First-principles data

Formula	Symmetry	Method	Electron density of states mass [m_e]	Effective density of conduction states at 300 K [per cm³]	Distance to the next conduction band of its spin [eV]	Hole mass [m_e]	Hole density of states mass [m_e]	Effective density of valence states at 300 K [per cm³]
orthorhombic EuAg$_{2}$GeSe$_{4}$	I222	r²SCAN+rVV10	0.49	8.7e+18	0.02	1.3	0.85	2e+19